Computed values

r2SCAN+D4 run on Tl2O (space group R-3m) finished: volume of the conventional unit cell (hexagonal axes) = 416.7 Å³, number of formula units Z = 6
optB86b-vdW run on trigonal Al3 As2 In1 N2 (space group P3m1) finished: volume of the conventional unit cell = 141.3 Å³, number of atoms in the cell = 8, volume per atom = 17.66 Å³
MACE-MPA-0 (machine-learned potential) run on tetragonal Bi1 Ga1 Te2 Zr2 (space group P-4m2) finished: volume of the conventional unit cell (Z = 1) = 143.7 Å³
CHGNet 0.3.0 (machine-learned potential) run on Fe3Ni3O8 (space group R-3m) finished: volume of the conventional unit cell (hexagonal axes) = 455.6 Å³, number of formula units Z = 3
PBE run on tetragonal B1 Na1 Si1 (space group P4/nmm) finished: volume of the conventional unit cell (Z = 2) = 102.8 Å³, volume per atom = 17.13 Å³
r2SCAN run on orthorhombic Al9 Co4 Er11 (space group Cmmm) finished: volume of the conventional unit cell (Z = 2) = 992.6 Å³
PBE+D3(BJ) run on hexagonal Al1 B1 P2 (space group P-6m2) finished: volume of the conventional unit cell = 232.2 Å³, number of formula units Z = 4, volume per atom = 14.51 Å³
r2SCAN run on orthorhombic Rh2 V1 (space group Pnma) finished: volume of the conventional unit cell = 163.3 Å³, number of atoms in the cell = 12, volume per atom = 13.61 Å³
SevenNet-0 (machine-learned potential) run on tetragonal Pd1 Rh2 Si2 (space group P4/mbm) finished: volume of the conventional unit cell (Z = 2) = 137.6 Å³
PBEsol run on tetragonal Br1 Cl1 I4 Rb2 W1 (space group I4mm) finished: volume of the conventional unit cell = 640.1 Å³, number of formula units Z = 2
r2SCAN run on Ba5Ni5Bi (space group P-6m2) finished: volume of the conventional unit cell (Z = 1) = 312.3 Å³
r2SCANh run on tetragonal CsN3 finished: volume of the conventional unit cell (16 atoms) = 348.8 Å³, volume per atom = 21.80 Å³
PBEsol run on rhombohedral In1 S2 Y1 (space group R-3m) finished: volume of the conventional unit cell (hexagonal axes) = 293.9 Å³, number of formula units Z = 3
r2SCAN+rVV10 run on 2H-ZnS finished: volume of the conventional unit cell (Z = 2) = 77.44 Å³, volume per atom = 19.36 Å³
r2SCAN run on orthorhombic Gd1 Si1 (space group Pnma) finished: volume of the conventional unit cell = 178.6 Å³, number of atoms in the cell = 8
PBEsol run on orthorhombic Cd1 Mg1 Se2 (space group Cmc21) finished: volume of the conventional unit cell = 405.2 Å³, number of formula units Z = 4